Crystal; Space group; Theory; Remark; Result
sillenite bismuth silicon oxide; -; r²SCAN; signs depend on the cell's orientation; lattice contribution to the linear electro-optic coefficient r41 -2.03 pm/V
ordered ZnSe₀.₅S₀.₅; P3m1, #156; r²SCAN; signs depend on the cell's orientation; "lattice contribution to the linear electro-optic coefficient r33 0.25 pm/V; lattice contribution to the linear electro-optic coefficient r13 -0.28 pm/V; lattice contribution to the linear electro-optic coefficient r51 -0.25 pm/V; lattice contribution to the linear electro-optic coefficient r22 -0.09 pm/V"
GaZn₂O₂N; Cmc2₁, #36; r²SCAN; signs depend on the cell's orientation; "lattice contribution to the linear electro-optic coefficient r13 0.58 pm/V; lattice contribution to the linear electro-optic coefficient r33 0.02 pm/V; lattice contribution to the linear electro-optic coefficient r23 0.55 pm/V; lattice contribution to the linear electro-optic coefficient r51 0.20 pm/V; lattice contribution to the linear electro-optic coefficient r42 0.24 pm/V"
Cs₂Te₃; Cmc2₁, #36; r2SCAN and r2SCAN+rVV10; signs depend on the cell's orientation; "lattice contribution to the linear electro-optic coefficient r33 13.9 pm/V; lattice contribution to the linear electro-optic coefficient r51 9.93 pm/V; lattice contribution to the linear electro-optic coefficient r13 11.6 pm/V; lattice contribution to the linear electro-optic coefficient r42 1.89 pm/V; lattice contribution to the linear electro-optic coefficient r23 0.43 pm/V"
AlSc₃O₆; Cmc2₁, #36; r²SCAN; signs depend on the cell's orientation; "lattice contribution to the linear electro-optic coefficient r33 1.39 pm/V; lattice contribution to the linear electro-optic coefficient r23 -0.77 pm/V; lattice contribution to the linear electro-optic coefficient r51 -0.52 pm/V; lattice contribution to the linear electro-optic coefficient r13 -0.25 pm/V; lattice contribution to the linear electro-optic coefficient r42 -0.05 pm/V"
VNa₃OS₃; Cmc2₁, #36; r²SCAN; signs depend on the cell's orientation; "lattice contribution to the linear electro-optic coefficient r51 -0.56 pm/V; lattice contribution to the linear electro-optic coefficient r42 -0.97 pm/V; lattice contribution to the linear electro-optic coefficient r13 0.12 pm/V; lattice contribution to the linear electro-optic coefficient r33 0.03 pm/V; lattice contribution to the linear electro-optic coefficient r23 0.13 pm/V"
AgYTeSe; P2₁, #4; r2SCAN and r2SCAN+rVV10; signs depend on the cell's orientation; "lattice contribution to the linear electro-optic coefficient r22 -0.21 pm/V; lattice contribution to the linear electro-optic coefficient r43 0.92 pm/V; lattice contribution to the linear electro-optic coefficient r61 -0.38 pm/V; lattice contribution to the linear electro-optic coefficient r32 0.57 pm/V; lattice contribution to the linear electro-optic coefficient r12 0.16 pm/V; lattice contribution to the linear electro-optic coefficient r63 -0.32 pm/V"
NaSr₃Be₃B₃O₉F₄; R3m, #160; r²SCAN; signs depend on the cell's orientation; "lattice contribution to the linear electro-optic coefficient r22 -0.25 pm/V; lattice contribution to the linear electro-optic coefficient r33 0.00 pm/V; lattice contribution to the linear electro-optic coefficient r13 0.05 pm/V; lattice contribution to the linear electro-optic coefficient r51 0.03 pm/V"
zinc blende cadmium sulfide; -; r²SCAN; signs depend on the cell's orientation; lattice contribution to the linear electro-optic coefficient r41 -1.23 pm/V
GaY₃S₆; Cmc2₁, #36; r²SCAN; signs depend on the cell's orientation; "lattice contribution to the linear electro-optic coefficient r33 1.39 pm/V; lattice contribution to the linear electro-optic coefficient r23 -0.86 pm/V; lattice contribution to the linear electro-optic coefficient r42 -0.47 pm/V; lattice contribution to the linear electro-optic coefficient r13 -0.33 pm/V; lattice contribution to the linear electro-optic coefficient r51 -0.22 pm/V"
VNa₃O₃S; R3c, #161; r²SCAN; signs depend on the cell's orientation; "lattice contribution to the linear electro-optic coefficient r13 0.20 pm/V; lattice contribution to the linear electro-optic coefficient r51 0.02 pm/V; lattice contribution to the linear electro-optic coefficient r33 0.65 pm/V; lattice contribution to the linear electro-optic coefficient r22 0.12 pm/V"
Sr2C3; Fdd2; r²SCAN; signs depend on the cell's orientation; "lattice contribution to the linear electro-optic coefficient r33 1.06 pm/V; lattice contribution to the linear electro-optic coefficient r42 -0.18 pm/V; lattice contribution to the linear electro-optic coefficient r23 0.03 pm/V; lattice contribution to the linear electro-optic coefficient r13 1.30 pm/V; lattice contribution to the linear electro-optic coefficient r51 0.31 pm/V"